DFT results

the study of adsorption in HSE06+D4 (starting from r²SCAN's structures) predicts that a (001) slab of LiMnFeO₄ [P4₁22] (slab: large) has an adsorption energy of OH by HSE06+D4 of 0.70 eV.